Calculations on In21Pd10Sm4 in C2/m with DFT (r2SCAN) yield a lightness (L*) of 82, an a* value of -1, a b* of 1 and a C* value in CIELAB color space of 1. Calculations on a vacant zinc site in lithium niobate-type zinc metagermanate with hybrid DFT (HSE06) yield a (2+/+) thermodynamic transition level above the valence band edge of 0.34 eV and a (2+/+) thermodynamic transition level below the conduction band edge of 3.33 eV. Calculations on a BiAlO3/NaSbO3 heterostructure, strained to CaTiO3 (001) with a dielectric-dependent hybrid + SOC yield a VBM of BiAlO3 relative to NaSbO3 of 1.82 eV, a calculated band gap of BiAlO3 of 2.74 eV and a calculated band gap of NaSbO3 of 3.93 eV. Calculations on C18H22N2O4 in P-1 with r²SCAN+rVV10 yield a first-neighbor distance r(H–O) of 1.06 Å, a first-neighbor distance r(C–H) of 1.08 Å, a first-neighbor distance r(C–O) of 1.22 Å, a first-neighbor distance r(C–N) of 1.33 Å and a C–C nearest-neighbor distance of 1.38 Å. With DFT (r2SCAN), we obtain for NaPuS2 in R-3m a m(Pu) of 4.74 μ_B and a m(S) of -0.06 μ_B. Calculations on Cr7Mo6 in R-3m with DFT (r2SCAN) yield a bulk modulus of 272 GPa. Calculations on the (001) surface plane of BiLa2 in I4/mmm (La termination above Bi) with r²SCAN+rVV10 yield a WF of 2.44 eV. Calculations on PtTiZn in P-3m1 with DFT (r2SCAN) yield an electron occupation of the 3d subshell per titanium atom of 3.0, an occupied Ti 3d band center relative to the Fermi level of -2.40 eV, an electron occupation of the 5d subshell per platinum atom of 9.0, an occupied Pt 5d band center relative to the Fermi level of -4.13 eV, an electron occupation of the 3d subshell per zinc atom of 10 and an occupied Zn 3d band center relative to the Fermi level of -7.46 eV. Calculations on K2Na3TlBr6 in C2/m with r²SCAN+rVV10 yield a main component Vzz of the EFG tensor at K of -0.89 ×10²¹ V/m², an EFG asymmetry parameter η at the K site of 0.06, a magnitude of CQ(K) of 1.30 MHz, a maximum potassium nuclear quadrupole resonance (NQR) frequency of 0.650 MHz, a main component Vzz of the EFG tensor at Tl of -3.81 ×10²¹ V/m² and an EFG asymmetry parameter η at the Tl site of 0.34. With DFT (r2SCAN), we obtain for Bi2O5Ti in Pnma an average volume per atom of 15.3 A^3/atom. Calculations on the (0001) surface plane of F6NiRh in R-3 (3 F termination above Rh, from the bulk band edges) with hybrid DFT (HSE06) yield a surface electron affinity χ of 8.33 eV. Calculations on the (100) surface plane of HfRh4Y3 in P4/mmm (4 Rh termination above Y3Hf and, on the other side, Y3Hf termination above 4 Rh) with DFT (r2SCAN) yield a γ_avg of 2.03 J m⁻² and a tensile surface stress averaged over both faces and all in-plane directions of -0.4 N/m. Calculations on Hf3P4Sb2Sr3 in P-1 (same cell size and shape as Ba3Hf3Sb2P4) with PET-MAD-S 1.6 (machine-learned potential) (remark: without LO-TO splitting) yield a highest optical phonon frequency at Γ of 296 1/cm. Calculations on C5H10CuO6 in P21 with r²SCAN+rVV10 yield an electron occupation of the 3d subshell per copper atom of 9.2, a centroid of the occupied Cu 3d PDOS (E_VBM = 0) of -1.80 eV, an electron occupation of the 1s subshell per hydrogen atom of 0.5, a centroid of the occupied H 1s PDOS (E_VBM = 0) of -5.38 eV, an electron occupation of the 2p subshell per carbon atom of 2.5 and a centroid of the occupied C 2p PDOS (E_VBM = 0) of -5.08 eV. With r²SCAN + SOC, we obtain for electrons in the conduction band of CdMg2Se2Te in Cmc21 a thermopower at 300 K for a doping level of 1e+18 cm⁻³ of -282 uV/K, a thermopower at 300 K for a doping level of 1e+19 cm⁻³ of -113 uV/K and a thermopower at 300 K for a doping level of 1e+20 cm⁻³ of -29 uV/K. Calculations on the (110) surface plane of ordered Cd0.75Zn0.25Te in P-43m with r²SCAN+rVV10 yield a surface energy σ of 0.38 J m⁻².